DFT results

HSEsol run on monoclinic Al₅Cu₂NiAg₂ in Cm, no. 8 finished: mean density of states in a window of roughly ±0.2 eV centred on EF = 0.191 states/eV per atom
DFT (LDA) run on hexagonal MoP in P6₃/mmc, no. 194, +1% (0001) biaxial strain finished: mean density of states in a window of roughly ±0.2 eV centred on EF = 0.409 states/eV per atom, average band velocity magnitude at EF = 6.083 10⁵ m/s, E_strain = 2.914 meV per atom, mean biaxial stress (tension positive) = 3.489 GPa